Computed values

Crystal & Symmetry & Method & Result \\
\hline
B2 MgAu & Pm-3m & r2SCAN & unscreened Drude plasma frequency ħω_p 9.00 eV; energy of the lowest-lying plasmon 7.65 eV; −Re(ε)/Im(ε) at a wavelength of 633 nm 2.3; percentage of solar radiation absorbed by an opaque slab 14 %; visible light transmission (VLT) through a 10 nm film 23 %; average interband ε₂ between 800 and 2500 nm 20 \\
monoclinic Ba$_3$PdPt & C2/m & r2SCAN & unscreened Drude plasma frequency ħω_p 1.94 eV; minimum Drude plasma frequency over polarization directions 1.63 eV; energy of the lowest-lying plasmon 6.36 eV; percentage of solar radiation absorbed by an opaque slab 57 %; visible light transmission (VLT) through a 10 nm film 44 %; width of the energy range where the principal components of Re ε differ in sign 0.00 eV \\
tetragonal MoAl & P4/nmm & r2SCAN & unscreened Drude plasma frequency ħω_p 4.59 eV; minimum Drude plasma frequency over polarization directions 3.38 eV; energy of the lowest-lying plasmon 19.21 eV; percentage of solar radiation absorbed by an opaque slab 50 %; visible light transmission (VLT) through a 10 nm film 22 %; width of the energy range where the principal components of Re ε differ in sign 0.04 eV \\
tetragonal ordered ScSe$_{0.8}$S$_{0.2}$ & I4/m & r2SCAN & unscreened Drude plasma frequency ħω_p 3.78 eV; minimum Drude plasma frequency over polarization directions 2.56 eV; energy of the lowest-lying plasmon 2.30 eV; width of the transparent window on the high-energy side of the plasmon 0.00 eV; −Re(ε)/Im(ε) at a wavelength of 633 nm 1.0; percentage of solar radiation absorbed by an opaque slab 43 % \\
TiCu4ZnAl2 & P4/mmm & r2SCAN & unscreened Drude plasma frequency ħω_p 4.89 eV; minimum Drude plasma frequency over polarization directions 4.21 eV; energy of the lowest-lying plasmon 15.26 eV; −Re(ε)/Im(ε) at a wavelength of 633 nm 0.14; percentage of solar radiation absorbed by an opaque slab 40 %; visible light transmission (VLT) through a 10 nm film 23 % \\
monoclinic Y$_2$Nb$_3$Si$_4$ & P2$_1$/c & r2SCAN & unscreened Drude plasma frequency ħω_p 2.38 eV; minimum Drude plasma frequency over polarization directions 2.13 eV; energy of the lowest-lying plasmon 17.70 eV; percentage of solar radiation absorbed by an opaque slab 48 %; visible light transmission (VLT) through a 10 nm film 26 %; width of the energy range where the principal components of Re ε differ in sign 0.00 eV \\
orthorhombic HfTi$_2$Ir$_2$In$_3$ & Amm2 & r2SCAN & unscreened Drude plasma frequency ħω_p 2.07 eV; minimum Drude plasma frequency over polarization directions 1.61 eV; energy of the lowest-lying plasmon 14.09 eV; −Re(ε)/Im(ε) at a wavelength of 633 nm 0.06; percentage of solar radiation absorbed by an opaque slab 40 %; visible light transmission (VLT) through a 10 nm film 19 % \\
Mg3In4Sn & C2/m & r2SCAN & unscreened Drude plasma frequency ħω_p 7.46 eV; minimum Drude plasma frequency over polarization directions 6.43 eV; energy of the lowest-lying plasmon 11.56 eV; −Re(ε)/Im(ε) at a wavelength of 633 nm 1.9; percentage of solar radiation absorbed by an opaque slab 16 %; visible light transmission (VLT) through a 10 nm film 23 % \\
tetragonal Fe$_2$MnAl & P4/mmm & r2SCAN & unscreened Drude plasma frequency ħω_p 3.80 eV; minimum Drude plasma frequency over polarization directions 3.38 eV; energy of the lowest-lying plasmon 18.53 eV; −Re(ε)/Im(ε) at a wavelength of 633 nm 0.21; percentage of solar radiation absorbed by an opaque slab 39 %; visible light transmission (VLT) through a 10 nm film 22 % \\
Y8P4Se3 & C2/m & r2SCAN & unscreened Drude plasma frequency ħω_p 3.04 eV; minimum Drude plasma frequency over polarization directions 2.78 eV; energy of the lowest-lying plasmon 16.45 eV; percentage of solar radiation absorbed by an opaque slab 58 %; visible light transmission (VLT) through a 10 nm film 65 %; width of the energy range where the principal components of Re ε differ in sign 0.00 eV \\
hexagonal Zr$_2$WB$_6$ & P6/mmm & r2SCAN & unscreened Drude plasma frequency ħω_p 6.43 eV; minimum Drude plasma frequency over polarization directions 6.33 eV; energy of the lowest-lying plasmon 21.99 eV; −Re(ε)/Im(ε) at a wavelength of 633 nm 0.34; percentage of solar radiation absorbed by an opaque slab 36 %; visible light transmission (VLT) through a 10 nm film 34 % \\
tetragonal Ni$_4$CBi$_2$ & I4/mmm & r2SCAN & unscreened Drude plasma frequency ħω_p 4.80 eV; minimum Drude plasma frequency over polarization directions 4.38 eV; energy of the lowest-lying plasmon 16.98 eV; percentage of solar radiation absorbed by an opaque slab 39 %; visible light transmission (VLT) through a 10 nm film 17 %; width of the energy range where the principal components of Re ε differ in sign 0.00 eV \\
orthorhombic Ni$_6$Cu$_5$Ge & Immm & r2SCAN & unscreened Drude plasma frequency ħω_p 5.13 eV; minimum Drude plasma frequency over polarization directions 4.61 eV; −Re(ε)/Im(ε) at a wavelength of 633 nm 0.52; percentage of solar radiation absorbed by an opaque slab 34 %; visible light transmission (VLT) through a 10 nm film 26 %; width of the energy range where the principal components of Re ε differ in sign 0.00 eV \\
tetragonal Sr$_2$Ir$_3$InGa$_4$ & P$\bar{4}$m2 & r2SCAN & unscreened Drude plasma frequency ħω_p 3.92 eV; minimum Drude plasma frequency over polarization directions 2.29 eV; energy of the lowest-lying plasmon 13.53 eV; −Re(ε)/Im(ε) at a wavelength of 633 nm 0.28; percentage of solar radiation absorbed by an opaque slab 37 %; visible light transmission (VLT) through a 10 nm film 26 % \\
monoclinic Mg$_3$ZnAl & C2/m & r2SCAN & unscreened Drude plasma frequency ħω_p 6.35 eV; minimum Drude plasma frequency over polarization directions 5.77 eV; energy of the lowest-lying plasmon 12.10 eV; −Re(ε)/Im(ε) at a wavelength of 633 nm 0.89; percentage of solar radiation absorbed by an opaque slab 20 %; visible light transmission (VLT) through a 10 nm film 13 % \\
monoclinic Ti$_6$Co$_2$N & P2$_1$/c & r2SCAN & unscreened Drude plasma frequency ħω_p 1.53 eV; minimum Drude plasma frequency over polarization directions 1.38 eV; energy of the lowest-lying plasmon 15.48 eV; percentage of solar radiation absorbed by an opaque slab 44 %; visible light transmission (VLT) through a 10 nm film 18 %; width of the energy range where the principal components of Re ε differ in sign 0.00 eV \\
SrMg4Zn & Pmma & r2SCAN & unscreened Drude plasma frequency ħω_p 4.45 eV; minimum Drude plasma frequency over polarization directions 3.18 eV; energy of the lowest-lying plasmon 10.31 eV; −Re(ε)/Im(ε) at a wavelength of 633 nm 0.93; percentage of solar radiation absorbed by an opaque slab 27 %; visible light transmission (VLT) through a 10 nm film 22 % \\
orthorhombic Pt$_2$AuZn$_6$ & Immm & r2SCAN & unscreened Drude plasma frequency ħω_p 7.42 eV; minimum Drude plasma frequency over polarization directions 6.13 eV; energy of the lowest-lying plasmon 10.80 eV; −Re(ε)/Im(ε) at a wavelength of 633 nm 1.0; percentage of solar radiation absorbed by an opaque slab 24 %; visible light transmission (VLT) through a 10 nm film 28 % \\
orthorhombic NdPdCd$_2$ & Cmcm & r2SCAN & unscreened Drude plasma frequency ħω_p 3.52 eV; minimum Drude plasma frequency over polarization directions 2.49 eV; energy of the lowest-lying plasmon 11.52 eV; percentage of solar radiation absorbed by an opaque slab 41 %; visible light transmission (VLT) through a 10 nm film 21 %; width of the energy range where the principal components of Re ε differ in sign 0.00 eV \\
orthorhombic V$_3$Rh$_3$Ir$_2$ & Immm & r2SCAN & unscreened Drude plasma frequency ħω_p 4.66 eV; minimum Drude plasma frequency over polarization directions 3.33 eV; −Re(ε)/Im(ε) at a wavelength of 633 nm 0.00; percentage of solar radiation absorbed by an opaque slab 32 %; visible light transmission (VLT) through a 10 nm film 8 %; width of the energy range where the principal components of Re ε differ in sign 0.00 eV \\
rhombohedral YScSe$_2$ & R$\bar{3}$m & r2SCAN & unscreened Drude plasma frequency ħω_p 5.74 eV; energy of the lowest-lying plasmon 2.69 eV; width of the transparent window on the high-energy side of the plasmon 0.00 eV; −Re(ε)/Im(ε) at a wavelength of 633 nm 1.7; percentage of solar radiation absorbed by an opaque slab 34 %; visible light transmission (VLT) through a 10 nm film 75 % \\
NiGaAl & Pnma & r2SCAN & unscreened Drude plasma frequency ħω_p 5.70 eV; minimum Drude plasma frequency over polarization directions 5.08 eV; energy of the lowest-lying plasmon 16.25 eV; −Re(ε)/Im(ε) at a wavelength of 633 nm 0.21; percentage of solar radiation absorbed by an opaque slab 40 %; visible light transmission (VLT) through a 10 nm film 34 % \\
orthorhombic Cu$_5$Ag & Pmmm & r2SCAN & unscreened Drude plasma frequency ħω_p 8.62 eV; minimum Drude plasma frequency over polarization directions 8.43 eV; −Re(ε)/Im(ε) at a wavelength of 633 nm 1.4; percentage of solar radiation absorbed by an opaque slab 19 %; visible light transmission (VLT) through a 10 nm film 42 %; width of the energy range where the principal components of Re ε differ in sign 0.00 eV \\
cubic Ca$_3$Rh$_4$Ge$_4$ & I$\bar{4}$3m & r2SCAN & unscreened Drude plasma frequency ħω_p 2.59 eV; energy of the lowest-lying plasmon 13.82 eV; percentage of solar radiation absorbed by an opaque slab 47 %; visible light transmission (VLT) through a 10 nm film 34 %; average interband ε₂ between 800 and 2500 nm 37 \\
hexagonal Zr$_3$RhPd$_2$Zn$_3$ & P$\bar{6}$2m & r2SCAN & unscreened Drude plasma frequency ħω_p 3.05 eV; minimum Drude plasma frequency over polarization directions 2.87 eV; energy of the lowest-lying plasmon 13.92 eV; percentage of solar radiation absorbed by an opaque slab 43 %; visible light transmission (VLT) through a 10 nm film 21 %; width of the energy range where the principal components of Re ε differ in sign 0.00 eV \\
monoclinic Zr$_2$TeSe$_2$ & C2/c & r2SCAN & unscreened Drude plasma frequency ħω_p 3.27 eV; minimum Drude plasma frequency over polarization directions 2.41 eV; energy of the lowest-lying plasmon 18.46 eV; percentage of solar radiation absorbed by an opaque slab 57 %; visible light transmission (VLT) through a 10 nm film 49 %; width of the energy range where the principal components of Re ε differ in sign 0.00 eV \\
CeFeH5 & Immm & r2SCAN & unscreened Drude plasma frequency ħω_p 2.28 eV; minimum Drude plasma frequency over polarization directions 0.25 eV; energy of the lowest-lying plasmon 13.15 eV; interband transition threshold 0.66 eV; percentage of solar radiation absorbed by an opaque slab 68 %; visible light transmission (VLT) through a 10 nm film 55 % \\
TiTa6W5 & Immm & r2SCAN & unscreened Drude plasma frequency ħω_p 6.09 eV; minimum Drude plasma frequency over polarization directions 5.67 eV; energy of the lowest-lying plasmon 23.39 eV; −Re(ε)/Im(ε) at a wavelength of 633 nm 0.08; percentage of solar radiation absorbed by an opaque slab 36 %; visible light transmission (VLT) through a 10 nm film 28 % \\
cubic MgIrPtZn & F$\bar{4}$3m & r2SCAN & unscreened Drude plasma frequency ħω_p 6.70 eV; energy of the lowest-lying plasmon 19.77 eV; −Re(ε)/Im(ε) at a wavelength of 633 nm 0.41; percentage of solar radiation absorbed by an opaque slab 35 %; visible light transmission (VLT) through a 10 nm film 26 %; average interband ε₂ between 800 and 2500 nm 22 \\
MgRuRhGe & F-43m & r2SCAN & unscreened Drude plasma frequency ħω_p 5.94 eV; energy of the lowest-lying plasmon 19.43 eV; percentage of solar radiation absorbed by an opaque slab 46 %; visible light transmission (VLT) through a 10 nm film 28 %; average interband ε₂ between 800 and 2500 nm 9.6 \\
Cu5Ge & C2/m & r2SCAN & unscreened Drude plasma frequency ħω_p 7.67 eV; minimum Drude plasma frequency over polarization directions 7.14 eV; energy of the lowest-lying plasmon 17.54 eV; −Re(ε)/Im(ε) at a wavelength of 633 nm 0.97; percentage of solar radiation absorbed by an opaque slab 25 %; visible light transmission (VLT) through a 10 nm film 30 % \\
BaCa2Al2Ge2 & Immm & r2SCAN & unscreened Drude plasma frequency ħω_p 2.47 eV; minimum Drude plasma frequency over polarization directions 0.88 eV; energy of the lowest-lying plasmon 0.76 eV; width of the transparent window on the high-energy side of the plasmon 0.00 eV; percentage of solar radiation absorbed by an opaque slab 59 %; visible light transmission (VLT) through a 10 nm film 29 % \\